Ba2 C4 Ca1 O12 Sr1 in Pm
functional: r²SCAN
unit-cell volume: 279.6 Å³
number of formula units Z: 1

Ag1 Nb1 Se3 in Cmcm
functional: GGA-PBEsol
unit-cell volume (Z = 4): 409.3 Å³